Calculated properties

NaAg2Mg2Ga3S8 (space group P2); HSE06 hybrid DFT; unit cell volume: 359.7 Å³; number of atoms in the cell: 16
NiCo2AsO6 (space group R3); r²SCAN+U; unit cell volume (hexagonal axes): 285.0 Å³; number of formula units Z: 3
Cd3Hg2SeTe4 (space group I-4m2); PET-OMAD-S+D3(BJ) (machine-learned potential); unit cell volume (20 atoms): 638.1 Å³
C12H15N2O4Re (space group P-1); r²SCAN+rVV10; unit cell volume (Z = 2): 649.4 Å³; volume per atom: 9.550 Å³
BaCaW2S6 (space group P4/mmm); DFT (PBE); unit cell volume: 217.3 Å³; number of atoms in the cell: 10
KZr10O2N9 (space group P-3m1); r2SCAN meta-GGA; unit cell volume: 273.9 Å³; number of atoms in the cell: 22; volume per atom: 12.45 Å³
ordered Sn0.75Si0.25 (space group Cm); vdW-DF-C09; unit cell volume: 252.5 Å³; number of atoms in the cell: 8
La2Sc3Ni5 (space group Pmm2); r2SCAN meta-GGA; unit cell volume (20 atoms): 367.0 Å³; volume per atom: 18.35 Å³